LAK predicts that fcc Ga has a unit cell volume of 74.05 Å³ and a number of atoms in the cell of 4. r2SCAN predicts that Ta2O5 (#51) has a unit cell volume (Z = 2) of 174.9 Å³. PET-OMat-S (machine-learned potential) gives Ag2Co3Rh (#1) a unit cell volume of 83.40 Å³, a number of formula units Z of 1 and a volume per atom of 13.90 Å³. r2SCAN predicts that Sc6Pd7Al16 (Fm-3m) has a unit cell volume (Z = 4) of 1911 Å³ and a volume per atom of 16.47 Å³. r2SCAN+rVV10 gives VAgLi2O4 (#121) a unit cell volume (Z = 2) of 184.8 Å³. PBE+D3(BJ) gives SnSSe (#10) a unit cell volume (6 atoms) of 144.6 Å³ and a volume per atom of 24.10 Å³. MACE-MPA-0 (machine-learned potential) gives willemite-II Si3N4 a unit cell volume (28 atoms) of 273.0 Å³. rev-vdW-DF2 gives CTe2 (#205) a unit cell volume (12 atoms) of 415.4 Å³. r2SCAN predicts that Ti11BiN11 (#129) has a unit cell volume (Z = 2) of 488.5 Å³. r2SCAN predicts that Ru6ZnAl5 (Immm) has a unit cell volume of 318.7 Å³ and a number of atoms in the cell of 24. r2SCAN predicts that Zr4TeS3 (Pmm2) has a unit cell volume (8 atoms) of 156.2 Å³. r2SCAN predicts that Mn3CoFe2 (#10) (remark: not the ground state; doubtful) has a unit cell volume of 60.87 Å³, a number of atoms in the cell of 6 and a volume per atom of 10.15 Å³. r2SCAN gives Li4AuCu3 (Pmm2) a unit cell volume of 112.0 Å³ and a number of atoms in the cell of 8. HSEsol predicts that Pd4SrCs7I24 (#42) has a unit cell volume of 5702 Å³, a number of atoms in the cell of 144 and a volume per atom of 39.60 Å³. PBEsol predicts that Ni2BaP4 (#66) has a unit cell volume of 955.9 Å³ and a number of atoms in the cell of 56. PBE+D3(BJ) predicts that CdHgCl2Br2 (P21/m) has a unit cell volume of 332.8 Å³, a number of atoms in the cell of 12 and a volume per atom of 27.73 Å³.